Within AM05, indium replacing tantalum in wolframite-type TaScO₄ (sublattice concentration 1/8) (remark: doubtful: it includes the strain energy of another functional's geometry) is found to have an energy of substitution of 9.52 eV. Silicon replacing carbon (next to 2 Nb, 3 Ta and 1 Ti) in TiNb₂Ta₃C₆ (P1̄) (sublattice concentration 1/12) was studied in DFT (PBEsol), where its energy of substitution equals 3.33 eV. Arsenic replacing sulfur in Na₂K₂SSe (P4mm) (sublattice concentration 1/4) was studied in DFT (PBEsol), where its energy of substitution equals 3.02 eV. Within DFT (PBEsol), nitrogen replacing carbon in LaCO (C2/m) (sublattice concentration 1/8) is found to have an energy of substitution of -1.37 eV.